{"formula": "Ga₂NiSc", "sg": "No. 63", "xc": "DFT-r2SCAN", "unit cell volume [Å³]": 244.6, "number of formula units Z": 4, "volume per atom [Å³]": 15.29}
{"formula": "LaPt", "sg": "No. 63", "xc": "DFT-r2SCAN", "volume of the unit cell [Å³]": 202.4, "number of formula units Z": 4, "volume per atom [Å³]": 25.30}